Crystal; Symmetry; Functional; Mean on-site interatomic force constant (IFC) for Ba [N/m]; Mean on-site interatomic force constant (IFC) for Co [N/m]; Mean on-site interatomic force constant (IFC) for Ge [N/m]
BaCo2Ge2; I4/mmm; r²SCAN; 65; 144; 147